Simulation summary

| formula | symmetry | system | functional | remark | cleaving energy [J m⁻²] |
|---|---|---|---|---|---|
| Mo<sub>2</sub>S<sub>3</sub>Se | Pmn2<sub>1</sub>, No. 31 | nanosheet, 1L | PBE+D3(BJ) | - | 0.53 |
| Al<sub>2</sub>SeS | R3m, No. 160 | nanosheet, thickness of 4 layers | PBE+D3(BJ) | - | 0.29 |
| MoSTe | R3m, No. 160 | nanosheet, thickness of 2 layers | SevenNet-l3i5+D3(BJ) (machine-learned potential) | - | 0.59 |
| PdPtSTe | R3m, No. 160 | nanosheet, thickness of 2 layers | r²SCAN+D3(BJ) | - | 0.78 |
| InScTe3 | Cm | sheet, 3 layers | SevenNet-l3i5+D3(BJ) (machine-learned potential) | - | 0.44 |
| TiPtSTe<sub>3</sub> | Pm, No. 6 | nanosheet, 1L | PBE+D3(BJ) | - | 0.57 |
| BaSnF4 | P4/nmm | sheet, 2 layers | PET-MAD-S 1.6+D3(BJ) (machine-learned potential) | - | 0.31 |
| Janus PtSSe | - | nanosheet, thickness of 4 layers | PBE+D3(BJ) | - | 0.75 |
| ScSbSe<sub>2</sub>Te | R3m, No. 160 | nanosheet, thickness of 2 layers | PET-OMAD-S+D3(BJ) (machine-learned potential) | - | 0.98 |
| TiSSe | P3m1, No. 156 | nanosheet, 1L | DFT-LDA | - | 0.32 |
| InS | P63/mmc | sheet, 3 layers | MACE-MPA-0+D3(BJ) (machine-learned potential) | - | 0.33 |
| WSSe | P-3m1, No. 164 | nanosheet, thickness of 3 layers | DFT-LDA | doubtful: it includes the strain energy of another functional's geometry | 0.32 |
| WMoTe<sub>4</sub> | Pmma, No. 51 | nanosheet, 1L | rVV10 | - | 0.46 |
| ZnSiCS | R3m, No. 160 | nanosheet, thickness of 2 layers | PBE+D3(BJ) | - | 0.52 |
| CdI2-type tin diselenide | - | nanosheet, thickness of 4 layers | PBE+D3(BJ) | - | 0.38 |
| arsenic trioxide | Fdd2, No. 43 | nanosheet, thickness of 2 layers | PBE+D3(BJ) | - | 0.22 |
| β-vanadium pentoxide | - | nanosheet, thickness of 2 layers | PBE+D3(BJ) | - | 0.37 |
| ZrSnSe4 | P2/m | sheet, 2 layers | DFT-LDA | - | 0.32 |
| alpha-tin monoxide | P4/nmm, No. 129 | nanosheet, thickness of 2 layers | DFT-LDA | - | 0.49 |
| MoSSe | P-3m1, No. 164 | nanosheet, thickness of 2 layers | PBE+D3(BJ) | - | 0.54 |
| InGaSSe | R3m | sheet, 3 layers | PET-OMAD-S+D3(BJ) (machine-learned potential) | - | 0.50 |
| LaYO<sub>2</sub>I<sub>2</sub> | Imma, No. 74 | nanosheet, thickness of 2 layers | PBE+D3(BJ) | - | 0.31 |
| PbSnO2 | P4mm | sheet, 3 layers | rev-vdW-DF2 | - | 0.66 |
| TiZrPTe<sub>2</sub> | C2/m, No. 12 | nanosheet, 1L | PBE+D3(BJ) | - | 0.60 |
| Ni<sub>2</sub>Cl<sub>3</sub>Br | C2/m, No. 12 | nanosheet, 1L | rev-vdW-DF2 | - | 0.23 |
| zirconium monochloride | R-3m, No. 166 | nanosheet, 1L | PBE+D3(BJ) | - | 0.33 |
| Na<sub>2</sub>H<sub>6</sub>SnO<sub>6</sub> | R-3, No. 148 | nanosheet, thickness of 2 layers | r²SCAN+D3(BJ) | doubtful: it includes the strain energy of another functional's geometry | 0.61 |
| PbHfNP | R3m, No. 160 | nanosheet, thickness of 3 layers | PBE+D3(BJ) | doubtful | 0.74 |
| ZrTiSe<sub>4</sub> | P2/m, No. 10 | nanosheet, thickness of 2 layers | PBE+D3(BJ) | - | 0.54 |
| HfSSe | P3m1, No. 156 | nanosheet, thickness of 2 layers | PET-OMAD-S+D3(BJ) (machine-learned potential) | - | 0.70 |
| TiPI | P3m1, No. 156 | nanosheet, 1L | PBE+D3(BJ) | - | 0.56 |
| Mo<sub>2</sub>S<sub>2</sub>SeTe | Pm, No. 6 | nanosheet, thickness of 2 layers | PBE+D3(BJ) | - | 0.59 |